{"formula": "stannite Ag2CoSnS4", "case": "+1.6% biaxial strain in the (100) plane", "xc": "SevenNet-l3i5 (machine-learned potential)", "maximum zone-centre phonon frequency ω_max of the modelled cell [1/cm]": 281.4, "strain energy per atom [meV atom⁻¹]": 1.396, "⟨σ∥⟩ (tension positive) [GPa]": 0.613}
{"formula": "BeHg2TeSe2", "sg": "Cmc21", "xc": "HSE", "maximum zone-centre phonon frequency ω_max of the modelled cell [1/cm]": 495.7, "ΔH_mix relative to BeHg2Te3 (Cmc21) and BeHg2Se3 (Cmc21) [meV atom⁻¹]": 14.01}
{"formula": "CdGeI4", "sg": "P2/m, No. 10", "xc": "r²SCAN+rVV10", "maximum zone-centre phonon frequency ω_max of the modelled cell [1/cm]": 164.0, "ΔH_mix relative to GeI2 (R-3m) and CdI2 (R-3m) [meV atom⁻¹]": 4.695}
{"formula": "LaYO3", "sg": "C2/m", "xc": "GGA-PBEsol", "maximum zone-centre phonon frequency ω_max of the modelled cell [1/cm]": 555.5}
{"formula": "Cs2SrZn2S4", "sg": "C2/m, No. 12", "xc": "r²SCAN", "maximum zone-centre phonon frequency ω_max of the modelled cell [1/cm]": 317.7}
{"formula": "Cs2AcLaSe2S2", "sg": "P2/m, No. 10", "xc": "HSE", "maximum zone-centre phonon frequency ω_max of the modelled cell [1/cm]": 219.7, "ΔH_mix relative to Cs2AcLaS4 (P2/m) and Cs2AcLaSe4 (P2/m) [meV atom⁻¹]": 12.66}
{"formula": "ordered K0.5Rb1.5BrClF2", "sg": "Amm2, No. 38", "xc": "r²SCAN", "maximum zone-centre phonon frequency ω_max of the modelled cell [1/cm]": 360.4, "ΔH_mix relative to KRb3Cl4F4 (Amm2) and KRb3Br4F4 (Amm2) [meV atom⁻¹]": -6.063}
{"formula": "GaSc4N5", "sg": "I-4", "xc": "HSE", "maximum zone-centre phonon frequency ω_max of the modelled cell [1/cm]": 617.2}
{"formula": "Mo3WGe8", "sg": "Immm", "xc": "PET-OMAD-S (machine-learned potential)", "maximum zone-centre phonon frequency ω_max of the modelled cell [1/cm]": 252.9, "ΔH_mix relative to WGe2 (I4/mmm) and MoGe2 (I4/mmm) [meV atom⁻¹]": -0.275}
{"formula": "AgSbSe2S", "sg": "Cmc21, No. 36", "xc": "MACE-MPA-0 (machine-learned potential)", "maximum zone-centre phonon frequency ω_max of the modelled cell [1/cm]": 326.8}
{"formula": "ordered In0.5Ga0.5Te", "sg": "Cm, No. 8", "xc": "GAM", "remark": "doubtful: it relaxed to a cell whose proportions differ from the given one's by over 8%", "maximum zone-centre phonon frequency ω_max of the modelled cell [1/cm]": 200.5}
{"formula": "BiSBr", "sg": "P-1", "xc": "LDA", "maximum zone-centre phonon frequency ω_max of the modelled cell [1/cm]": 282.9}